Ba₂Au₂BiSb [P6̄m2, hexagonal] by r²SCAN+rVV10 → αs (opaque sample) 56 %, T_lum (film thickness 10 nm) 24 %, width of the hyperbolic region 0.00 eV, ⟨ε2^inter⟩ (800–2500 nm) 9.3
HfPSe [Immm, orthorhombic] by r2SCAN → αs (opaque sample) 60 %, T_lum (film thickness 10 nm) 38 %, width of the hyperbolic region 0.00 eV, ⟨ε2^inter⟩ (800–2500 nm) 11
Li2AgBi [F-43m] by r2SCAN → αs (opaque sample) 55 %, T_lum (film thickness 10 nm) 35 %, ⟨ε2^inter⟩ (800–2500 nm) 18
Sc2ZrSe4 [C2/m] by r2SCAN → αs (opaque sample) 65 %, T_lum (film thickness 10 nm) 68 %, width of the hyperbolic region 0.00 eV, ⟨ε2^inter⟩ (800–2500 nm) 17
Tl₃BiTe [P2₁/m, monoclinic] by r²SCAN+rVV10 → αs (opaque sample) 46 %, T_lum (film thickness 10 nm) 17 %, width of the hyperbolic region 0.00 eV, ⟨ε2^inter⟩ (800–2500 nm) 17